Computed values

When Ra4AmO5 (I4) is calculated with DFT-r2SCAN, the energy above hull (E_hull) is 32 meV/atom, the atomization energy per atom is 4.79 eV per atom, the electronic DOS g(EF) is 0.14 per eV per atom, the unenhanced Sommerfeld coefficient γ is 3.3 mJ/(mol K²), the ρ is 9.17 g/cm³ and the formation energy per atom including spin-orbit coupling is -2.559 eV per atom. We ran DFT-r2SCAN on CaY2ScSe4 (P2/m) and found that its energy above hull (E_hull) is 41 meV/atom, its atomization energy per atom is 5.06 eV per atom, its electronic DOS g(EF) is 0.49 per eV per atom, its unenhanced Sommerfeld coefficient γ is 9.12 mJ/(mol K²) and its ρ is 5.14 g/cm³. When NdOCl (P4/nmm) is calculated with DFT-r2SCAN, the phonon contribution to the entropy (T = 50 K) is 7.2 J/(mol K), the phonon contribution to the entropy (T = 100 K) is 25.8 J/(mol K), the phonon contribution to the entropy (T = 200 K) is 58.8 J/(mol K), the phonon contribution to the entropy (T = 298 K) is 83.7 J/(mol K), the phonon contribution to the entropy (T = 600 K) is 132.0 J/(mol K) and the phonon contribution to the entropy (T = 1000 K) is 169.5 J/(mol K). As measured, NdOCl (P4/nmm) has a standard entropy of 94.558 J/(mol K) (298 K). When Pd2AgAuSb8 (I4/mmm) is calculated with PBEsol+DMFT, the Sommerfeld coefficient γ is 12.47 mJ/(mol K²).